DFT results

Calculations on Ag2Ga2Te3Se (space group C2) with r2SCAN with spin–orbit coupling (remark: The undoped crystal's own electrons and holes change the coefficient by 10 μV/K or more up to 10¹⁸ per cm³ at 900 K, and the second set's often at heavier doping and lower temperature too. Those values hang on the gap, and on giving electrons and holes the same relaxation time. r2SCAN usually makes a gap too narrow. HSE06 gives these bands a gap of 1.11 eV) yield an undoped electrical conductivity over relaxation time along the best-conducting direction at 600 K of 0.0043 ×10¹⁸ per Ω m s, an undoped electrical conductivity over relaxation time along the best-conducting direction at 900 K of 0.070 ×10¹⁸ per Ω m s, an undoped σ/τ along the second-best conducting axis at 600 K of 0.0038 ×10¹⁸ per Ω m s, an undoped σ/τ along the second-best conducting axis at 900 K of 0.064 ×10¹⁸ per Ω m s, an undoped conductivity-to-relaxation-time ratio in the third most conductive principal direction at 600 K of 0.0035 ×10¹⁸ per Ω m s and an undoped conductivity-to-relaxation-time ratio in the third most conductive principal direction at 900 K of 0.060 ×10¹⁸ per Ω m s. With r2SCAN, we obtain for intermetallic Sr2ZnAl2 (space group No. 71) a principal EFG component Vzz at the Sr site of 3.76 ×10²¹ V/m², a Sr-site field-gradient asymmetry parameter of 0.34, an abs(CQ) for Sr of 27.7 MHz, a highest Sr NQR frequency of 4.57 MHz, a principal EFG component Vzz at the Zn site of 3.78 ×10²¹ V/m² and a Zn-site field-gradient asymmetry parameter of 0.03. With r2SCAN+rVV10, we obtain for C32H34N2O2S2 (space group No. 2) a shortest C–H bond length of 1.08 Å, a shortest C–O bond length of 1.22 Å, a C–C nearest-neighbor distance of 1.37 Å, a shortest C–N bond length of 1.38 Å and a shortest C–S bond length of 1.73 Å. Calculations on intermetallic Ni8Pt6Zn (space group No. 2) with r2SCAN yield an average Bader volume of Ni of 10.4 Å^3, an average Bader volume of Pt of 16.6 Å^3 and an average Bader volume of Zn of 10.0 Å^3. With r2SCAN, we obtain for KAg2YF6 (space group R3) a m*_DOS (electrons) of 0.59 m0, an effective density of states for electrons at T = 300 K of 1.1e+19 cm⁻³, an energy of the next conduction band above the lowest one of 3.25 eV, a hole effective mass mp* of 11 m0, a hole DOS mass mdh of 23 m0 and a hole effective density of states (Nv) at 300 K of 2.7e+21 cm⁻³. With r2SCAN, we obtain for intermetallic Ni2AuAl (space group No. 123) an orbital-resolved DOS at EF for Ni 3d (eV⁻¹ per Ni atom) of 0.64, an orbital-resolved DOS at EF for Au 5d (eV⁻¹ per Au atom) of 0.10 and an orbital-resolved DOS at EF for Al 3p (eV⁻¹ per Al atom) of 0.30. Calculations on intermetallic TaMo6 (space group No. 166) with PBEsol yield a density of states within about 0.2 eV of the Fermi energy of 0.504 states/eV per atom and an energy per atom referenced to the I4/mmm structure of 2.07 meV atom⁻¹. Calculations on langasite-type barium niobium gallium silicate with r2SCAN (remark: signs depend on the cell's orientation) yield a SHG coefficient d11 of -1.29 pm/V. Calculations on Sr3Mg2CdZn3Sb6 (space group No. 10) with Meep, on r2SCAN with the gap of HSE06 yield a wire-grid polarizer extinction ratio at 365 nm of 54.9 dB and a wire-grid transmission for the passed polarisation at 365 nm of 59 %. With r2SCAN+rVV10, we obtain for SiTe2 (0001) (P-3m1) on top of ScN (100) (Fm-3m) a smallest cross-interface atomic separation of 3.18 Å and an interface dipole of 0.89 eV. With r2SCAN, we obtain for intermetallic Pd14CuIn (space group No. 38) a principal EFG component Vzz at the Cu site of 3.00 ×10²¹ V/m², a Cu-site field-gradient asymmetry parameter of 0.12, an abs(CQ) for Cu of 16.0 MHz, a highest Cu NQR frequency of 8.01 MHz, a principal EFG component Vzz at the In site of 3.60 ×10²¹ V/m² and an In-site field-gradient asymmetry parameter of 0.58. Calculations on CsRuInH6 (cesium ruthenium indium hydride) (space group No. 149) with r2SCAN with spin–orbit coupling yield a SOC-induced valence-band spin splitting of 180 meV and a spin-orbit-induced spin splitting in the conduction band of 37 meV.